{"compound": "glassy P15Ge5Te45S35", "method": "r²SCAN with HSE06's shift", "remark": "a learned potential made the glass", "refractive index n at λ = 1550 nm": 3.314}